First-principles data

compound & space group & theory & result \\
\hline
Mg$_3$RuO$_6$ & R$\bar{3}$ & r²SCAN & magnetization 0.22 T; Fermi-level spin polarization 100 % \\
SrFe3Cr9O19 & P63/mmc & r2SCAN+U & magnetization 0.42 T \\